Task: estimate the r2SCAN meta-GGA result for La4GeBi (space group P21/m).
Answer: intraband plasma frequency 1.47 eV, rms band velocity at the Fermi level 1.94 ×10⁵ m/s, electrical resistivity times electron MFP 48.1 ×10⁻¹⁶ Ω m², plasma frequency along the direction where it is lowest 1.42 eV, highest plasma frequency ω<sub>p</sub> in any direction 1.52 eV and ρλ along the most favorable axis 45.2 ×10⁻¹⁶ Ω m²

Task: estimate the r2SCAN+rVV10 result for a-SnO<sub>2</sub>-SiO<sub>2</sub> (molar ratio 70:30) (remark: a learned potential made the glass; this method failed its lab check; its conductivities tend to be low).
Answer: Allen-Feldman thermal conductivity at 600 K 0.751 W/m·K

Q: What does r2SCAN+U give for CsFeF<sub>3</sub> (space group No. 15)?
A: The highest phonon frequency ω<sub>max</sub> is 473 cm⁻¹, the DOS-weighted average phonon frequency ω<sub>av</sub> is 200 cm⁻¹, the Θ<sub>D</sub> from the first moment of the phonon DOS is 384 K, the max. phononic bandgap width is 0 cm⁻¹, the vibrational energy at 0 K is 37.2 meV atom⁻¹ and the constant-volume specific heat capacity at 298 K is 0.462 J g⁻¹ K⁻¹.

Q: What does r2SCAN and HSE06 give for K2ReF8 (space group Pnma)?
A: The maximum polar-mode LO frequency ω<sub>LO</sub> is 649 cm⁻¹.

Q: What does r2SCAN meta-GGA give for YSc2Se4 (space group P2/m)?
A: The elastic modulus c<sub>11</sub> is 120 GPa, the elastic modulus c<sub>12</sub> is 30.6 GPa, the elastic modulus c<sub>13</sub> is 41.6 GPa, the elastic modulus c<sub>22</sub> is 125 GPa, the elastic modulus c<sub>23</sub> is 38.9 GPa and the elastic modulus c<sub>33</sub> is 101 GPa.

Q: What does HSE06 + SOC give for electrons in Y6Ge3S14 (space group P3)?
A: The maximum power factor per unit relaxation time (PF/τ) at 300 K is 9.6 ×10¹⁰ W/(m K² s), the maximum power factor per unit relaxation time (PF/τ) at 600 K is 16 ×10¹⁰ W/(m K² s) and the maximum power factor per unit relaxation time (PF/τ) at 900 K is 21 ×10¹⁰ W/(m K² s).

Q: What does r2SCAN+rVV10 give for amorphous Si95Al5 oxynitride with 85% N (remark: a learned potential made the glass; this method failed its lab check; its conductivities tend to be low)?
A: The thermal conductivity at 300 K from Allen-Feldman theory is 1.36 W/m·K and the thermal diffusivity at 300 K is 0.666 mm²/s.

Task: estimate the r2SCAN+U shifted to the HSE06 gap result for Zn<sub>3</sub>Mn<sub>9</sub>O<sub>16</sub> (space group No. 115).
Answer: RI at 589 nm (polarization ⊥ c) 2.32 and real part of the refractive index for E ∥ c at 589 nm 2.02